Simulation summary

Calculations on Hf₃PSe₃ [I4₁32] with DFT-r2SCAN yield a calculated least direct gap with spin-orbit coupling of 0.37 eV.
With r2SCAN+rVV10 shifted to the HSE06 gap, we obtain for C11H9ClN2O2 [P-1] a refractive index at long wavelengths of 1.82, an electronic permittivity of 3.31, a refractive index at 589 nm of 1.88, a birefringence at long wavelengths of 0.542, a birefringence at 589 nm of 0.633 and a Abbe number of 17.
With r2SCAN+U, we obtain for MgNb4VO12 [P1] a gap slope with pressure of 0.5 meV/GPa, a calculated gap slope with log volume of -0.05 eV, a log moment slope with log volume of 0.25 and a hydrostatic bulk modulus of 106 GPa.
Calculations on TaSbF₁₀ [P-1] with r2SCAN+rVV10 yield a highest phonon frequency of 773 cm-1, a highest longitudinal phonon frequency at gamma of 773 cm-1, a mean phonon frequency of 309 cm-1, a Debye temperature of the mean phonon frequency of 593 K, a widest phonon gap of 156 cm-1 and a zero point energy of 57.5 meV/atom.
Calculations on Ca₂CrRe₂O₁₂ [C2/c] with DFT-r2SCAN yield a net moment of 0.00 μB per atom.
With r2SCAN+rVV10, we obtain for Ca₂SnBi₅ [Cmmm] a permittivity at 633 nm (ε1) of -23 and a permittivity at 633 nm (ε2) of 15.
With DFT-r2SCAN, we obtain for K₂HfHF₅ [Amm2] a density of 4.925 g/cm³, a mean distance to the nearest neighbour of 2.211 Å, a lattice constant a of 3.343 Å, a lattice constant b of 11.06 Å, a lattice constant c of 6.430 Å and a mean distance from H to its nearest neighbour of 2.060 Å.
With r2SCAN + SOC, we obtain for hole-type charge carriers in monoclinic Ga₂S₃ [Cc] a Seebeck coefficient at 300 K (doping 1e+18 per cm³) of 620 μV/K, a Seebeck coefficient at 300 K (doping 1e+19 per cm³) of 423 μV/K, a Seebeck coefficient at 300 K (doping 1e+20 per cm³) of 237 μV/K and a Seebeck coefficient at 300 K (doping 1e+21 per cm³) of 84 μV/K.
Calculations on LiBrO4·H2O [C2/c] with DFT-r2SCAN yield a highest polar longitudinal frequency of 3679 cm-1.
Calculations on LiSi₂N₃ [Cmc2₁] with DFT-r2SCAN yield an elastic constant (C11) of 365 GPa, an elastic constant (C12) of 81.5 GPa, an elastic constant (C13) of 70.6 GPa, an elastic constant (C22) of 326 GPa, an elastic constant (C23) of 66.9 GPa and an elastic constant (C33) of 398 GPa.
Calculations on Ba₂CdH₆ [P-3m1] with TM yield a mean electron mass of 0.38 electron masses.
With DFT-r2SCAN, we obtain for Ag₂ZnSnS₄ [I-4] a density of 4.770 g/cm³, a mean distance to the nearest neighbour of 2.402 Å, a lattice constant a of 5.818 Å, a lattice constant c of 10.86 Å and a mean distance from the Sn site to its 4 nearest neighbours of 2.420 Å. Experiment gives Ag2ZnSnS4 (I-4) a density of 4.822 g/cm³ (pirquitasite, X-ray density, natural mineral) and a = 5.786, c = 10.829 Å (pirquitasite, X-ray diffraction).
With DFT-r2SCAN, we obtain for Rh7Pd [Fm-3m] a plasma frequency of 7.86 eV, a rms Fermi velocity of 4.61 ×10⁵ m/s and a resistivity times mean free path of 3.97 ×10⁻¹⁶ Ω m².
Calculations on KPbCu₂Br₆ [P1] with r2SCAN+rVV10 yield a sizes of spin moments (with spin-orbit coupling, Cu) of 0.31 μB and a net spin moment (with spin-orbit coupling) of 1.00 μB per formula unit.
Calculations on Au3Sn2Bi3 [Cmcm] with r2SCAN+rVV10 yield a mean Bader basin volume (Au) of 24.8 Å³, a mean Bader basin volume (Sn) of 22.1 Å³ and a mean Bader basin volume (Bi) of 27.1 Å³.
With DFT-r2SCAN, we obtain for CuGeON [Pmc2₁] a shear modulus of 48 GPa and a Young's modulus of 119 GPa.
With MACE-MPA-0 (machine-learned potential), we obtain for NiSeO₃ [Pnma] ((001) in-plane biaxial strain of -4.5%, no out-of-plane cell relaxation) (remark: not the ground state) an energy relative to the unstrained cell of 39.60 meV/atom and a mean in-plane stress, positive in tension of -13.53 GPa.
Calculations on a gallium interstitial (Gaᵢ) in Sc₄Hf₃O₁₂ [P-1] with r2SCAN, against HSE06's band edges yield a defect's donor level, below the conduction-band bottom of 1.28 eV, a defect's acceptor level, above the valence-band top of 4.74 eV and a defect's deepest level, from the nearer band edge of 1.62 eV.
With DFT-r2SCAN, we obtain for Cu2ZnSiSe4 [Pmn21] a band edge's slope at 300 K (conduction edge at a fixed lattice) of -0.16 meV/K, a band edge's zero point shift (conduction edge at a fixed lattice) of -27 meV and a band edge's shift at 300 K (conduction edge at a fixed lattice) of -61 meV.
Calculations on TiS3 [P21/m] with r2SCAN+rVV10 yield a field gradient Vzz (Ti) of -0.069 ×10²¹ V/m², a field gradient's asymmetry (Ti) of 0.43, a quadrupole coupling size (Ti) of 0.414 MHz and a highest NQR line (Ti) of 0.087 MHz.
With DFT-r2SCAN, we obtain for Cu2GeS3 [Imm2] an interband ε2 (0.5 eV) of 3.0, an interband ε2 (0.75 eV) of 4.7, an interband ε2 (1 eV) of 5.9, an interband ε2 (1.25 eV) of 5.7, an interband ε2 (1.5 eV) of 4.6 and an interband ε2 (2 eV) of 5.2.
With DFT-r2SCAN, we obtain for BaLaCuSi₃ [Fmmm] a permittivity at 633 nm (ε1) of 7.6 and a permittivity at 633 nm (ε2) of 16.
With r2SCAN+rVV10, we obtain for C₁₀H₈I₃N₂Sb [P-1] an electrons per atom (filled shells, N 2p) of 3.3, a band centre from the valence band top (filled shells, N 2p) of -5.19 eV, an electrons per atom (filled shells, H 1s) of 0.7, a band centre from the valence band top (filled shells, H 1s) of -6.62 eV, an electrons per atom (filled shells, Sb 5s) of 1.9 and a band centre from the valence band top (filled shells, Sb 5s) of -7.88 eV.
Calculations on Li₄AgCrCl₈ [Cmmm] with r2SCAN + SOC yield a magnetic anisotropy constant of 0.011 MJ/m³, a magnetic anisotropy energy of 0.020 meV per magnetic atom and a spin magnetisation of 0.13 T.